Crystal & Space group & Method & Remark & Refractive index n (λ = 193 nm) \\
\hline
AuZn5 & Amm2 & PBEsol & doubtful: two programs disagree under PBEsol & 0.496 \\